Simulation summary

crystal	symmetry	case	experimental value	functional	remark	result
NaCdInI2Br2	Pnma	-	-	r²SCAN	-	mass per unit volume 4.65 g cm⁻³; energy relative to competing phases 27 meV atom⁻¹; cohesive energy per atom 2.42 eV per atom
Ni-Pt-Sn compound NiPt6Sn	P4/mmm, #123	-	-	r²SCAN	-	mass per unit volume 18.2 g cm⁻³
Mg-Ir-Cu compound Mg2IrCu	P4/mmm, #123	-	-	r²SCAN	elastically unstable	mass per unit volume 8.53 g cm⁻³
wurtzite-kesterite CZSiS	-	-	Cu2ZnSiS4 (orthorhombic, Pmn21): density 3.964 g/cm³ (calculated from X-ray cell)	r²SCAN+rVV10	-	mass per unit volume 4.08 g cm⁻³; energy relative to competing phases -18 meV atom⁻¹; cohesive energy per atom 4.06 eV per atom
(SnO2)0.765(Al2O3)0.235 glass	-	-	-	r²SCAN+rVV10	a learned potential made the glass	dens. 5.62 g cm⁻³
beryllium zinc phosphide BeZn2P2	P42/nmc, #137	-	-	r²SCAN	-	mass per unit volume 4.06 g cm⁻³; energy relative to competing phases 31 meV atom⁻¹; cohesive energy per atom 2.97 eV per atom
glassy Zr62Cu38 (at.%)	-	-	-	r²SCAN	a learned potential made the glass	mass density ρ_m 7.131 g cm⁻³; ΔE_f -0.018 eV per atom
Rh-Pt compound RhPt5	C2/m, #12	NSP calculation	-	r²SCAN	-	mass per unit volume 19.85 g cm⁻³; cohesive energy per atom 5.65 eV per atom; N(E_F) 2.009 per eV per atom
CrAlCoBSe6	P1, #1	-	-	r²SCAN+rVV10	-	mass per unit volume 5.05 g cm⁻³; energy relative to competing phases 91 meV atom⁻¹; cohesive energy per atom 4.03 eV per atom; N(E_F) 0.33 per eV per atom
strontium platinum hydride SrPtH4	P4/mmm, #123	-	-	r²SCAN+rVV10	-	mass per unit volume 6.26 g cm⁻³; energy relative to competing phases 171 meV atom⁻¹; cohesive energy per atom 3.36 eV per atom
GaAl2CrVSiO12	P-1	-	-	r²SCAN	-	mass per unit volume 3.57 g cm⁻³; energy relative to competing phases 52 meV atom⁻¹; cohesive energy per atom 5.70 eV per atom
Na5Bi2	Ibam	-	-	r²SCAN	-	mass per unit volume 4.18 g cm⁻³; energy relative to competing phases 57 meV atom⁻¹; cohesive energy per atom 1.86 eV per atom; N(E_F) 0.56 per eV per atom
(HfO2)0.696(Al2O3)0.105(ZrO2)0.199 glass	-	-	-	r²SCAN+rVV10	a learned potential made the glass	mass density ρ_m 7.958 g cm⁻³; elastic modulus (E) 148.002 GPa; cation coordination number (mean) 6.196; average bond length 2.073 angstrom; ΔE_f -3.630 eV per atom
hafnium tantalum nitride HfTaN	P3m1, #156	-	-	GGA-PBEsol	-	mass per unit volume 14.71 g cm⁻³; energy relative to competing phases 73 meV atom⁻¹; N(E_F) 0.21 per eV per atom
PbCd4S3Te2	R3m, #160	-	-	r²SCAN	-	mass per unit volume 5.377 g cm⁻³; mean NN distance 2.665 angstrom; lattice constant a 4.404 angstrom; unit-cell edge length c 55.61 angstrom; average of the 4 shortest interatomic distances from the Pb site 2.850 angstrom
CdLi3NaGe2TeSe6	Cc, #9	-	-	r²SCAN+rVV10	-	mass per unit volume 4.13 g cm⁻³; energy relative to competing phases 21 meV atom⁻¹; cohesive energy per atom 3.27 eV per atom